Crystal, Symmetry, Functional, Result
SrRh2O4, Pnma, r²SCAN, ρ 7.38 g/cm³; E_coh 5.04 eV atom⁻¹
TaWCSi, R3m, SOGGA11, E_f -0.24 eV atom⁻¹
manganese rhodium boride (Mn3Rh5B2), P4/mbm, r²SCAN, E_f -0.49 eV atom⁻¹
Co2MnO4, P4122, r2SCAN+U, ρ 5.44 g/cm³; decomposition energy (negative if stable) -11 meV per atom